rhombohedral Hf2PtTi3 (R-3m) was studied in MS-B86bl, where its conventional cell volume (hexagonal axes, 18 atoms) equals 326.9 Å³ and its volume per atom equals 18.16 Å³.
Within PBE, tetragonal CGe3 (P-4m2) is found to have a cell volume (4 atoms) of 70.04 Å³.
Within rVV10, cubic Ru3Sn7 (Im-3m) is found to have a cell volume V of 876.4 Å³ and a number of atoms in the cell of 40.
hexagonal AlBGa2N4 (P-6m2) was studied in PBEsol, where its volume of the unit cell equals 79.23 Å³ and its number of formula units Z equals 1.
tetragonal AlCo2Mg (I4/mmm) was studied in PBEsol, where its conventional cell volume equals 96.63 Å³ and its number of atoms in the cell equals 8.
orthorhombic Ag2AlTi (Cmcm) was studied in r2SCAN, where its unit cell volume (Z = 4) equals 265.4 Å³.
Within SevenNet-l3i5 (machine-learned potential), cubic Ba2FeTaO6 (barium iron tantalate) (Fm-3m) is found to have a unit-cell volume (Z = 4) of 550.9 Å³.
Within PBE, tetragonal CdMnTe2 (I-42d) (remark: not the ground state) is found to have a cell volume of 543.9 Å³, a number of atoms in the cell of 16 and a volume per atom of 33.99 Å³.
Cu6Hg3Sb4S12 (R3) was studied in HSE06, where its unit-cell volume (hexagonal axes) equals 1656 Å³, its number of formula units Z equals 3 and its volume per atom equals 22.08 Å³.
Within PET-OMat-S (machine-learned potential), zinc-blende ZnSe (F-43m) is found to have a unit cell volume (Z = 4) of 189.1 Å³.
Within PET-OMat-S (machine-learned potential), orthorhombic CaGaLaSi (Amm2) is found to have a unit-cell volume of 209.3 Å³, a number of formula units Z of 2 and a volume per atom of 26.16 Å³.
monoclinic Bi2CuS4 (C2/m) was studied in PBEsol, where its conventional cell volume (28 atoms) equals 602.5 Å³.
Within MS0, cubic Cu4MgNb (F-43m) is found to have a cell volume (Z = 4) of 321.4 Å³.
Within CHGNet 0.3.0 (machine-learned potential), chalcopyrite copper thiogallate is found to have a volume of the conventional unit cell (16 atoms) of 305.5 Å³.
Within PBEsol, Sc4AgZn2Al (C2) is found to have a cell volume (48 atoms) of 894.9 Å³.
Within MACE-MPA-0 (machine-learned potential), monoclinic NaAuO2 (sodium aurate) (C2/m) is found to have a volume of the conventional unit cell (8 atoms) of 114.2 Å³ and a volume per atom of 14.28 Å³.
trigonal BiMnTe2V2 (P-3m1) was studied in r2SCAN+rVV10, where its unit-cell volume (Z = 2) equals 276.4 Å³.
Within SevenNet-0+D3(BJ) (machine-learned potential), rhombohedral Ag2Cl6KP (R3) (remark: doubtful: it relaxed to a cell whose proportions differ from the given one's by over 8%) is found to have a volume of the conventional unit cell (hexagonal axes) of 938.3 Å³ and a number of atoms in the cell of 30.
Within r2SCAN, Zn2GeVAs4 (I-42m) (remark: not the ground state) is found to have a volume of the unit cell (Z = 2) of 359.1 Å³.
Ag3BS3 (C2/c) was studied in r2SCAN, where its cell volume V equals 1091 Å³ and its number of formula units Z equals 8.
tetragonal MgO3Zn2 (I-4m2) was studied in PET-MAD-S 1.6 (machine-learned potential), where its unit-cell volume (Z = 2) equals 141.6 Å³ and its volume per atom equals 11.80 Å³.
In2Ga2PAs3 (R3m) was studied in PBEsol, where its volume of the unit cell (hexagonal axes) equals 594.0 Å³ and its number of formula units Z equals 3.
Within PBEsol, trigonal CGeSiSn (P3m1) is found to have a unit-cell volume of 73.38 Å³, a number of formula units Z of 1 and a volume per atom of 18.34 Å³.
AgIrPt4Al8 (P2/m) was studied in HSE06, where its cell volume equals 216.5 Å³ and its number of formula units Z equals 1.
Within r2SCAN+rVV10, thortveitite-type indium pyrosilicate is found to have a volume of the unit cell (Z = 2) of 262.5 Å³.
monoclinic BiNaP2S6 (Pc) was studied in r2SCAN+rVV10, where its unit cell volume equals 443.6 Å³, its number of atoms in the cell equals 20 and its volume per atom equals 22.18 Å³.
monoclinic Al3Co7 (C2/m) was studied in r2SCAN, where its unit cell volume (Z = 2) equals 228.0 Å³ and its volume per atom equals 11.40 Å³.
Within PBEsol, hexagonal N3NbTaV (P-6) is found to have a unit cell volume (6 atoms) of 62.99 Å³.
Within MACE-MPA-0 (machine-learned potential), Co6Ni5 (P-1) is found to have a unit cell volume (11 atoms) of 120.5 Å³ and a volume per atom of 10.96 Å³.
tetragonal CoCuPt (P4/nmm) was studied in LDA, where its conventional cell volume equals 72.10 Å³, its number of atoms in the cell equals 6 and its volume per atom equals 12.02 Å³.
Within PBE, rock salt strontium monoselenide is found to have a cell volume V (Z = 4) of 251.6 Å³.
Ge3SiO8 (C2/m) was studied in PET-OMat-S (machine-learned potential), where its unit cell volume (24 atoms) equals 223.3 Å³.